When Sc2InSe4 [Cmcm] is calculated with r2SCAN, the shear modulus is 29 GPa and the Young's modulus is 75 GPa.
When orthorhombic GaNb3O9 [Pmc21] is calculated with r2SCAN, the electron mass (along b) is 0.62 m_e, the electron mass (along a) is 2.9 m_e and the electron mass (along c) is 15 m_e.
We ran r2SCAN on tetragonal AuTi2Zn2 [P4/mbm] and found that its states at the Fermi level is 0.61 per eV per atom.
When monoclinic Bi2CaMn2 [P21/m] is calculated with r2SCAN shifted to the HSE06 gap, the refractive index at 589 nm (along b) is 3.82, the refractive index at 589 nm (at 39° from c) is 3.94 and the refractive index at 589 nm (at 43° from a) is 4.28.
When rhombohedral AlF3 (01-12) deposited on orthorhombic SrCaSn (100) is calculated with r2SCAN+rVV10 with HSE06 band edges, the valence offset (film less substrate) is -9.59 eV and the conduction offset (film less substrate) is 0.53 eV.
We ran r2SCAN+rVV10 on monoclinic C5H6ClN3O [P21/c] and found that its hole mass (along a) is 2.6 m_e.
When inverse spinel Fe2NiO4 [Imma] is calculated with r2SCAN+D3 (remark: D3 may have made this false), the bulk modulus is 204 GPa. Experiment gives Fe2NiO4 (Fd-3m) a bulk modulus of 187.7 GPa (polycrystal, 298 K, adiabatic).
When 2H-LiNbS2 [P63/mmc] is calculated with r2SCAN + spin-orbit coupling (remark: The undoped crystal's own electrons and holes change the coefficient by 10 μV/K or more up to 10¹⁸ per cm³ at 900 K, and the second set's often at heavier doping and lower temperature too. Those values hang on the gap, and on giving electrons and holes the same relaxation time. r2SCAN usually makes a gap too narrow. HSE06 gives these bands a gap of 1.14 eV), the undoped Seebeck coefficient with scattering by density of states (600 K) is 585 μV/K and the undoped Seebeck coefficient with scattering by density of states (900 K) is 410 μV/K.
We ran r2SCAN+rVV10 on hexagonal ordered MoTe1.5Se0.5 [P-6m2] (at 600 K) and found that its median speed (heat carriers along the best direction) is 2.0 km/s and its median lifetime (heat carriers along the best direction) is 18 ps.
When cubic La2SiZn [Fm-3m] is calculated with r2SCAN, the plasma frequency is 3.89 eV, the rms Fermi velocity is 5.27 ×10⁵ m/s and the resistivity times mean free path is 19.3 ×10⁻¹⁶ Ω m².
When orthorhombic ordered InAs0.25P0.75 [Amm2] is calculated with r2SCAN+rVV10 shifted to the HSE06 gap, the calculated onset above band gap is 0.07 eV, the onset of direct absorption at 10 per μm is 2.50 eV, the direct absorption at 589 nm is 6.0 per μm and the efficiency of an ideal solar cell 0.5 μm thick by direct absorption is 30.1 %.
When monoclinic GaPdSr [P21/c] is calculated with r2SCAN, the mean Bader charge (Sr) is 1.37 e, the mean Bader charge (Pd) is -1.08 e and the mean Bader charge (Ga) is -0.28 e.
When B on C's site next to interstitial H in 3C-SiC [F-43m] is calculated with HSE06, the transition level above valence band (+1/0) is 0.01 eV and the transition level below conduction band (+1/0) is 2.21 eV.
We ran r2SCAN with HSE06 band edges on interstitial silicon (Si_{i}) in olivine-type Ca2S4Si and found that its transition level above valence band (+4/+2) is 0.78 eV, its transition level below conduction band (+4/+2) is 3.47 eV, its transition level above valence band (+2/+1) is 1.98 eV, its transition level below conduction band (+2/+1) is 2.27 eV, its transition level above valence band (+1/0) is 1.98 eV and its transition level below conduction band (+1/0) is 2.27 eV.
We ran HSE06 + spin-orbit coupling on electrons in BaBiNbO6 [P-31c] and found that its Seebeck coefficient at 600 K (doping 1e+18 per cm³) is -611 μV/K, its Seebeck coefficient at 600 K (doping 1e+19 per cm³) is -413 μV/K, its Seebeck coefficient at 600 K (doping 1e+20 per cm³) is -218 μV/K and its Seebeck coefficient at 600 K (doping 1e+21 per cm³) is -50 μV/K.
We ran r2SCAN on orthorhombic B2LiNdO6Rb2 [Pbcm] and found that its density is 4.18 g/cm³.
When LiTlSnBr6 [P-31c] is calculated with HSE06, the calculated least direct gap is 2.34 eV, the calculated band gap with spin-orbit coupling is 2.17 eV and the calculated least direct gap with spin-orbit coupling is 2.29 eV.
When La3Cd [Pm-3m] is calculated with LDA (remark: doubtful), the density of states within about 0.2 eV of the Fermi level is 1.146 states/eV per atom and the mean Fermi velocity is 3.454 10⁵ m/s.
When orthorhombic Ga9Mg3Zn2 [Immm] is calculated with r2SCAN, the elastic constant (C11) is 110 GPa, the elastic constant (C12) is 52.7 GPa, the elastic constant (C13) is 35.6 GPa, the elastic constant (C22) is 80.3 GPa, the elastic constant (C23) is 50.8 GPa and the elastic constant (C33) is 96.6 GPa.
We ran r2SCAN+U on ZnNiF6 [R-3] and found that its static permittivity is 7.0.
When CaAgSb2 [P4/nmm] is calculated with r2SCAN+rVV10, the mean Bader charge (Ca) is 1.39 e, the mean Bader charge (Ag) is -0.23 e and the mean Bader charge (Sb) is -0.58 e.
When trigonal Sb4Se7Sn [P-3m1] is calculated with r2SCAN+rVV10, the distance to the next valence band is 0.31 eV.
When orthorhombic Al2AuS5Ti [Pmmm] is calculated with r2SCAN+rVV10, the volume is 20.9 Å³ per atom.
When tetragonal Ba4CaMg [P4/mmm] is calculated with r2SCAN, the states at the Fermi level is 0.95 per eV per atom.
We ran r2SCAN on hexagonal CuPbY [P63mc] (remark: metallic, and in good metals electrons carry most of the heat) and found that its bulk over shear modulus is 1.51, its longitudinal sound speed is 4.04 km/s, its transverse sound speed is 2.40 km/s, its mean sound speed is 2.65 km/s, its Debye temperature is 280 K and its minimum lattice thermal conductivity is 0.62 W/(m K).
When titanite-type CaO5Si2 is calculated with r2SCAN, the isotropic shear modulus is 76.4 GPa, the elastic constant C12 is 91.4 GPa, the elastic constant C13 is 95.5 GPa, the elastic constant C33 is 380 GPa, the elastic constant C44 is 28.3 GPa and the elastic constant C66 is 97.5 GPa.
When tetragonal AlInP2 (112) [zincblende (110)] deposited on rhombohedral MnTiO3 (01-12) is calculated with r2SCAN+rVV10 with HSE06 band edges, the valence offset (film less substrate) is 1.47 eV and the conduction offset (film less substrate) is 0.300 eV.
When the (100) surface of Ba2AuSe [Cmcm] (11.3 Å film) is calculated with HISS, the calculated band gap is 0.00 eV.
When rhombohedral O12Sc6Tc [R-3] is calculated with r2SCAN, the mean electron mass is 7.40 electron masses.
When triclinic CaCuIrO5 [P-1] is calculated with r2SCAN+U, the energy of formation is -1.46 eV per atom.
When LiBiOSe [P4/nmm] (-0.75% biaxial strain in the (001) plane) is calculated with r2SCAN (remark: without LO-TO splitting), the top optical phonon is 481 cm⁻¹.
When tetragonal GeRu5Si2Y2 [P4/mbm] is calculated with r2SCAN, the unscreened plasma energy of free electrons is 3.25 eV, the least unscreened plasma energy over polarisations is 2.45 eV, the lowest plasmon is 19.76 eV, the sunlight absorbed by an opaque piece is 53 %, the daylight through a 10 nm film is 28 % and the width of hyperbolic range is 0.00 eV.